DFT results

formula & symmetry & functional & result \\
\hline
TlAg$_{2}$PdF$_{8}$ & Cmmm & r2SCAN & nearest neighbours (Pd–F) 1.95 Å; nearest neighbours (Tl–F) 2.11 Å; nearest neighbours (Ag–F) 2.35 Å \\
Ba$_{2}$InGaN & P2$_{1}$/m & r2SCAN+rVV10 & nearest neighbours (Ga–N) 1.88 Å; nearest neighbours (Ba–N) 2.70 Å; nearest neighbours (In–Ga) 2.70 Å \\
CoTi4Te4 & Ibam & r2SCAN+rVV10 & nearest neighbours (Co–Co) 2.46 Å; nearest neighbours (Co–Ti) 2.54 Å; nearest neighbours (Ti–Te) 2.74 Å \\
KNd(CO3)2 & Pmn21 & r2SCAN & nearest neighbours (C–O) 1.27 Å; nearest neighbours (Nd–O) 2.36 Å; nearest neighbours (K–O) 2.78 Å \\
SbAtBr$_{2}$ & C2/m & r2SCAN+rVV10 & nearest neighbours (Sb–Br) 2.81 Å; nearest neighbours (Sb–At) 3.08 Å \\
CuMnSe2 & P-4m2 & r2SCAN & nearest neighbours (Cu–Se) 2.39 Å; nearest neighbours (Mn–Se) 2.48 Å \\
PaPuGe2O8 & I-4m2 & r2SCAN & nearest neighbours (Ge–O) 1.75 Å; nearest neighbours (Pa–O) 2.27 Å; nearest neighbours (Pu–O) 2.33 Å \\
Zr4TiTe8 & C2/m & r2SCAN+rVV10 & nearest neighbours (Ti–Te) 2.81 Å; nearest neighbours (Zr–Te) 2.87 Å \\
LiGeVTe$_{3}$ & P2$_{1}$/m & r2SCAN+rVV10 & nearest neighbours (V–Te) 2.68 Å; nearest neighbours (Ge–Te) 2.69 Å; nearest neighbours (Li–Te) 2.83 Å \\
AcCrO$_{3}$ & Pm-3m & r2SCAN+U & nearest neighbours (Cr–O) 1.97 Å; nearest neighbours (Ac–O) 2.79 Å \\
AgSn$_{2}$Bi & P4/mmm & r2SCAN+rVV10 & nearest neighbours (Ag–Sn) 3.04 Å; nearest neighbours (Bi–Bi) 3.24 Å \\
Na2CaPbBr6 & R3 & r2SCAN+rVV10 & nearest neighbours (Ca–Br) 2.87 Å; nearest neighbours (Na–Br) 2.88 Å; nearest neighbours (Pb–Br) 2.99 Å \\